HSE06 predicts that TiCrRb2S4 (space group #70) has a calculated band gap of 1.59 eV.
r2SCAN gives Al2GaInSbAs3 (space group #8) a calculated band gap of 0.51 eV.
HSE06 gives Np3CoTl2O12 (space group #12) a calculated band gap of 2.70 eV.
HISS+SOC predicts that a (010) slab of TaMg2N3 (space group #12) (thickness t = 13.9 Å) has a calculated band gap of 1.64 eV.